Simulation summary

monoclinic RaC2O4·H2O (C2/m)
functional: r²SCAN
average Bader volume per Ra atom: 27.3 Å3
average Bader volume per H atom: 2.3 Å3
average Bader volume per C atom: 4.8 Å3
average Bader volume per O atom: 16.6 Å3

monoclinic TlCaMnBr5 (C2/c)
functional: r2SCAN+U+rVV10
average Bader volume per Tl atom: 33.8 Å3
average Bader volume per Ca atom: 13.8 Å3
average Bader volume per Mn atom: 15.2 Å3
average Bader volume per Br atom: 41.2 Å3

triclinic Pd13Sb2 (P-1)
functional: r²SCAN
average Bader volume per Pd atom: 15.5 Å3
average Bader volume per Sb atom: 16.3 Å3

orthorhombic Sr6Bi3O (Cmc2_1)
functional: r2SCAN+rVV10
average Bader volume per Sr atom: 25.0 Å3
average Bader volume per Bi atom: 72.4 Å3
average Bader volume per O atom: 23.9 Å3